With DFT-HSE06, we obtain for an interstitial Na atom next to a substitutional C dopant (Na_i–C_Si) in diamond cubic Si (remark: the host may rearrange around C_Si–Na_i(-1)) an E_bind for n-type limit, E_F = E_c (> 0 is attractive) of 0.11 eV.
Calculations on Sr replacing Zr next to Ge replacing Zr (Sr_Zr–Ge_Zr) in monoclinic ZrO2 with PBE0 (remark: the host may rearrange around Ge_Zr–Sr_Zr(0); the host may rearrange around Sr_Zr(0)) yield an E_bind for Ge_Zr^× + Sr_Zr^× -> (Ge_Zr-Sr_Zr)^× (> 0 is attractive) of 1.21 eV.
Calculations on N replacing O next to Mg replacing Hf (N_O–Mg_Hf) in monoclinic HfO2 (P21/c, monoclinic) with DFT-HSE06 yield an E_bind for E_F = E_v + E_g/2 (> 0 is attractive) of -0.75 eV, an E_bind for n-type limit, E_F = E_c (> 0 is attractive) of -0.75 eV and an E_bind for neutral defects (> 0 is attractive) of 2.74 eV.
With DFT-HSE06, we obtain for a vacant Ga site next to Mg replacing Ga (Va_Ga–Mg_Ga) in cubic GaAs (remark: Mg_Ga–v_Ga(0) can rearrange into a lower defect; the host may rearrange around Mg_Ga–v_Ga(0); Mg_Ga–v_Ga can rearrange into a lower defect; v_Ga can rearrange into a lower defect) an E_bind for p-type limit, E_F = E_v (> 0 is attractive) of 0.91 eV and an E_bind for neutral defects (> 0 is attractive) of 0.91 eV.
Calculations on Si replacing B next to Be replacing B (Si_B–Be_B) in c-BN with PBE0 yield an E_bind for Be_B′ + Si_B^• -> (Be_B-Si_B)^× (> 0 is attractive) of 0.87 eV.
Calculations on B replacing Si next to B replacing Si (B_Si–B_Si) in 3C-SiC with DFT-HSE06 yield an E_bind for p-type limit, E_F = E_v (> 0 is attractive) of 0.90 eV, an E_bind for E_F = E_v + E_g/2 (> 0 is attractive) of -0.46 eV, an E_bind for n-type limit, E_F = E_c (> 0 is attractive) of -0.54 eV and an E_bind for neutral defects (> 0 is attractive) of 0.90 eV.
Calculations on P replacing Si next to P replacing Si (P_Si–P_Si) in sinoite (Si2N2O) with PBE0 yield an E_bind for P_Si^• + P_Si^• -> (P_Si-P_Si)^•• (> 0 is attractive) of -0.86 eV, an E_bind for P_Si′ + P_Si^• -> (P_Si-P_Si)^× (> 0 is attractive) of 1.89 eV and an E_bind for P_Si′ + P_Si′ -> (P_Si-P_Si)′′ (> 0 is attractive) of 0.28 eV.
Calculations on interstitial F next to interstitial F in α-quartz SiO2 (P3221) with DFT-HSE06 (remark: the host may rearrange around F_i–F_i(0); F_i can rearrange into a lower defect) yield an E_bind for neutral defects (> 0 is attractive) of 2.23 eV.
With DFT-HSE06, we obtain for As on C's site next to B on C's site in C (Fd-3m) an E_bind for As_C^• + B_C′ -> (As_C-B_C)^× (> 0 is attractive) of 0.97 eV.
With PBE0, we obtain for In replacing Ga next to Be replacing Ga (In_Ga–Be_Ga) in beta-Ga2O3 (C2/m, monoclinic) an E_bind for Be_Ga^• + In_Ga^× -> (Be_Ga-In_Ga)^• (> 0 is attractive) of 0.05 eV, an E_bind for Be_Ga^× + In_Ga^× -> (Be_Ga-In_Ga)^× (> 0 is attractive) of 0.04 eV and an E_bind for Be_Ga′ + In_Ga^× -> (Be_Ga-In_Ga)′ (> 0 is attractive) of 0.08 eV.
Calculations on Zn replacing In next to N replacing O (Zn_In–N_O) in bixbyite In2O3 (Ia-3, cubic) with DFT-HSE06 yield an E_bind for N_O^•••• + Zn_In^× -> (N_O-Zn_In)^•••• (> 0 is attractive) of 2.73 eV, an E_bind for N_O^•••• + Zn_In′ -> (N_O-Zn_In)^••• (> 0 is attractive) of 2.64 eV, an E_bind for N_O^••• + Zn_In′ -> (N_O-Zn_In)^•• (> 0 is attractive) of 2.49 eV, an E_bind for N_O^•• + Zn_In′ -> (N_O-Zn_In)^• (> 0 is attractive) of 1.75 eV and an E_bind for N_O^× + Zn_In′ -> (N_O-Zn_In)′ (> 0 is attractive) of 0.29 eV.
Calculations on an interstitial H atom next to F replacing O (H_i–F_O) in θ-Al2O3 (C2/m, monoclinic) with PBE0 yield an E_bind for F_O^• + H_i^• -> (F_O-H_i)^•• (> 0 is attractive) of -0.47 eV, an E_bind for F_O^• + H_i′ -> (F_O-H_i)^× (> 0 is attractive) of 0.95 eV and an E_bind for F_O′ + H_i′ -> (F_O-H_i)′′ (> 0 is attractive) of 0.03 eV.
With PBE0, we obtain for Ti replacing Hf next to Sr replacing Hf (Ti_Hf–Sr_Hf) in ZrHfO4 (Pc, monoclinic) (modeled as an ordered alloy) an E_bind for Sr_Hf′′ + Ti_Hf^× -> (Sr_Hf-Ti_Hf)′′ (> 0 is attractive) of 0.34 eV, an E_bind for Sr_Hf′′ + Ti_Hf′ -> (Sr_Hf-Ti_Hf)′′′ (> 0 is attractive) of -0.19 eV and an E_bind for Sr_Hf′′ + Ti_Hf′′ -> (Sr_Hf-Ti_Hf)′′′′ (> 0 is attractive) of -0.44 eV.
With DFT-HSE06, we obtain for F on N's site next to F on N's site in wurtzite GaN (P63mc) an E_bind for p-type limit, E_F = E_v (> 0 is attractive) of -1.74 eV, an E_bind for E_F = E_v + E_g/2 (> 0 is attractive) of -1.16 eV, an E_bind for n-type limit, E_F = E_c (> 0 is attractive) of 1.22 eV and an E_bind for neutral defects (> 0 is attractive) of 1.22 eV.
With DFT-HSE06, we obtain for a Si-on-Hf antisite next to F replacing O (Si_Hf–F_O) in zircon-type HfSiO4 an E_bind for F_O^• + Si_Hf^• -> (F_O-Si_Hf)^•• (> 0 is attractive) of 0.78 eV, an E_bind for F_O^• + Si_Hf^× -> (F_O-Si_Hf)^• (> 0 is attractive) of 0.99 eV, an E_bind for F_O^• + Si_Hf′ -> (F_O-Si_Hf)^× (> 0 is attractive) of 1.57 eV and an E_bind for F_O^• + Si_Hf′′ -> (F_O-Si_Hf)′ (> 0 is attractive) of 1.88 eV.
With DFT-HSE06, we obtain for Y replacing Zr next to F replacing O (Y_Zr–F_O) in zircon (ZrSiO4) an E_bind for p-type limit, E_F = E_v (> 0 is attractive) of 0.26 eV, an E_bind for E_F = E_v + E_g/2 (> 0 is attractive) of 0.56 eV and an E_bind for neutral defects (> 0 is attractive) of 6.05 eV.
Calculations on Hf replacing La next to Ge replacing La (Hf_La–Ge_La) in hexagonal La2O3 with DFT-HSE06 (remark: the host may rearrange around Ge_La–Hf_La(0); a level of Hf_La(0) may be missing) yield an E_bind for neutral defects (> 0 is attractive) of 2.67 eV.
Calculations on an interstitial H atom next to a single vacancy (H_i–Va_Ge) in diamond-cubic Ge (Fd-3m, cubic) with DFT-r2SCAN yield an E_bind for Va_Ge′ + H_i^• -> (Va_Ge-H_i)^× (> 0 is attractive) of 1.68 eV, an E_bind for Va_Ge′′ + H_i^• -> (Va_Ge-H_i)′ (> 0 is attractive) of 1.87 eV, an E_bind for Va_Ge′ + H_i′ -> (Va_Ge-H_i)′′ (> 0 is attractive) of 1.93 eV and an E_bind for Va_Ge′′ + H_i′ -> (Va_Ge-H_i)′′′ (> 0 is attractive) of 1.70 eV.
Calculations on a vacant Al site next to Ca replacing La (Va_Al–Ca_La) in rhombohedral AlLaO3 with DFT-HSE06 (remark: a level of Ca_La–v_Al may be missing) yield an E_bind for Ca_La′ + Va_Al′′′ -> (Ca_La-Va_Al)′′′′ (> 0 is attractive) of -0.43 eV.
With DFT-HSE06, we obtain for Na replacing Zn next to Cu replacing Zn (Na_Zn–Cu_Zn) in zincite (ZnO) (remark: a level of Na_Zn may be missing) an E_bind for p-type limit, E_F = E_v (> 0 is attractive) of 0.64 eV, an E_bind for E_F = E_v + E_g/2 (> 0 is attractive) of 0.14 eV, an E_bind for n-type limit, E_F = E_c (> 0 is attractive) of 0.14 eV and an E_bind for neutral defects (> 0 is attractive) of 0.84 eV.
With DFT-r2SCAN, we obtain for a N self-interstitial next to a N self-interstitial (N_i–N_i) in wurtzite AlN (P63mc, hexagonal) (remark: the host may rearrange around N_i–N_i(-4); N_i–N_i(-4) may not be converged) an E_bind for N_i′′′ + N_i′ -> (N_i-N_i)′′′′ (> 0 is attractive) of -0.21 eV.
With DFT-HSE06, we obtain for Ge on Si's site next to Mg on Si's site in beta-Si3N4 (P63/m) (remark: the host may rearrange around Ge_Si–Mg_Si(+1)) an E_bind for Ge_Si^× + Mg_Si^× + h⁺ -> (Ge_Si-Mg_Si)^• (> 0 is attractive) of 0.15 eV.
Calculations on N on O's site next to a vacancy of O in α-quartz GeO2 (P3121) with DFT-r2SCAN (remark: N_O–v_O(0) has rearranged away from the named sites) yield an E_bind for N_O^× + Va_O^× -> (N_O-Va_O)^× (> 0 is attractive) of 1.20 eV.